DFT results

| compound | symmetry | system | functional | remark | result |
|---|---|---|---|---|---|
| orthorhombic CdCu2S2Se2Sn | Fmm2 | Sn vacancy | r2SCAN with HSE06 band edges | - | trap level Et − Ev (2+/1+) 0.29 eV; trap depth Ec − Et (2+/1+) 0.57 eV; trap level Et − Ev (1+/0) 0.65 eV; trap depth Ec − Et (1+/0) 0.21 eV |
| Sr2YAlTe5 | Cmc21 | interstitial H | HSE06 | - | trap level Et − Ev (1+/1-) 0.82 eV; trap depth Ec − Et (1+/1-) 0.94 eV |
| a-AlN | - | Ti interstitial defect, average over sites | r2SCAN | the same calculation in HSE06 failed its lab check in oxides; a learned potential made the glass | trap level Et − Ev (3+/2+) 0.86 eV; trap level Et − Ev (2+/1+) 1.69 eV; trap level Et − Ev (1+/0) 2.10 eV; trap level Et − Ev (2+/0) 1.90 eV |
| wurtzite GaN | P63mc | C on N's site next to C on N's site | r2SCAN | C_N–C_N(+4) may not be converged; the host may rearrange around C_N–C_N(+4) | trap level Et − Ev (4+/2+) -0.29 eV |
| NaVO2F2 | P21 | N on O's site, site 2a at 0.41 0.51 0.86 | HSE06 | - | trap level Et − Ev (3+/2+) 1.93 eV; trap depth Ec − Et (3+/2+) 1.93 eV; trap level Et − Ev (2+/1+) 2.52 eV; trap depth Ec − Et (2+/1+) 1.34 eV |
| tetragonal rutile O2Sn | - | Co atom occupying a Sn lattice site | r2SCAN with HSE06 band edges | further charges may be stable | trap level Et − Ev (1+/0) 0.79 eV; trap depth Ec − Et (1+/0) 2.05 eV; trap level Et − Ev (0/1-) 1.99 eV; trap depth Ec − Et (0/1-) 0.85 eV |
| rhombohedral B2BaHfO6 | R-3c | B vacancy | r2SCAN with HSE06 band edges | further charges may be stable | trap level Et − Ev (2+/1+) 1.11 eV; trap depth Ec − Et (2+/1+) 5.49 eV; trap level Et − Ev (1+/1-) 2.16 eV; trap depth Ec − Et (1+/1-) 4.43 eV; trap level Et − Ev (1-/2-) 2.74 eV; trap depth Ec − Et (1-/2-) 3.85 eV |
| orthorhombic O5Sn2Zn | Cmcm | Cl atom occupying an O lattice site, 4c site (0, 0.78, 0.25) | HSE06 | - | trap level Et − Ev (1+/0) 2.72 eV; trap depth Ec − Et (1+/0) 0.02 eV |